Compound	Symmetry	Theory	Result
layered perovskite strontium pyroniobate	Cmc2$_{1}$, orthorhombic	r²SCAN	unit cell volume 611.8 Å³; number of formula units Z 4
NiAs-type nickel monotelluride	-	GGA-PBE	unit cell volume (4 atoms) 75.17 Å³; volume per atom 18.79 Å³
Sr$_{2}$Cd$_{4}$TlIn	R-3m, rhombohedral	PET-OMAD-S (machine-learned potential)	unit cell volume (hexagonal axes, Z = 3) 617.3 Å³
Sm$_{2}$CoNiIn	Pbam, orthorhombic	GGA-PBE	unit cell volume 423.2 Å³; number of atoms in the cell 20; volume per atom 21.16 Å³
RuPd	P-3m1	r²SCAN	unit cell volume (4 atoms) 56.92 Å³
BaO$_{2}$ (barium dioxide)	Cmcm, orthorhombic	GGA-PBE	unit cell volume 258.8 Å³; number of atoms in the cell 12
CaYS$_{2}$	P4/mmm, tetragonal	LAK	unit cell volume 89.27 Å³; number of formula units Z 1
YSc2GaN4	Cm	PET-MAD-S 1.6 (machine-learned potential)	unit cell volume 374.3 Å³; number of formula units Z 4
Ac$_{2}$O$_{2}$Te	I4/mmm, tetragonal	r²SCAN	unit cell volume 247.3 Å³; number of formula units Z 2
Bi$_{2}$O$_{3}$ (bismuth sesquioxide)	C2/c, monoclinic	GGA-PBE	unit cell volume 698.0 Å³; number of atoms in the cell 40
V$_{3}$CoB$_{2}$	Amm2, orthorhombic	GGA-PBE	unit cell volume 362.9 Å³; number of formula units Z 6
Pt$_{3}$Ag$_{2}$Au$_{4}$	Cm, monoclinic	r2SCAN+rVV10	unit cell volume (Z = 2) 295.0 Å³
V$_{6}$Pd$_{16}$Ge$_{7}$	I-42m, tetragonal	GGA-PBE	unit cell volume 906.5 Å³; number of atoms in the cell 58; volume per atom 15.63 Å³
FeMn$_{3}$B$_{2}$	Fmm2, orthorhombic	LDA	unit cell volume (24 atoms) 198.5 Å³
LaAgOSe	P4/nmm, tetragonal	LDA	unit cell volume 148.8 Å³; number of atoms in the cell 8
C16H21N3	Cc	r2SCAN+rVV10	unit cell volume (160 atoms) 1384 Å³